First-principles data

| compound | symmetry | functional | unit cell volume [Å³] | number of formula units Z |
|---|---|---|---|---|
| C8H4N2O2 | P21/c | HSE06+D3 | 345.3 | 2 |